DFT results

[G0W0 from r2SCAN] ordered Ba0.5Sr0.5O in R-3m, rhombohedral: calculated smallest vertical QP gap minus fundamental QP gap (G₀W₀ without e–h interaction) = 0.00 eV